First-principles data

HISS run on TiMnCoSn (space group F-43m), under biaxial strain of +3% in the (001) plane finished: energy difference ΔE with respect to the unstrained lattice = 30.79 meV/atom, avg. in-plane stress (+ = tension) = 11.77 GPa
r²SCAN run on HfCu2 (space group P6/mmm), under biaxial strain of +2.25% in the (0001) plane (remark: doubtful) finished: energy difference ΔE with respect to the unstrained lattice = 11.68 meV/atom
r²SCAN run on Cs2RbRhF6 (space group R-3), +1.5% shear, axes [11-20] and [0001] (remark: doubtful: this method may have relaxed the cell to another structure than the given one) finished: energy difference ΔE with respect to the unstrained lattice = 0.319 meV/atom, τ_shear = 0.385 GPa
r²SCAN run on BaNbP2O8 (space group P-3m1), +1.12% shear, axes [0001] and [1-100] finished: energy difference ΔE with respect to the unstrained lattice = 0.230 meV/atom, τ_shear = 0.439 GPa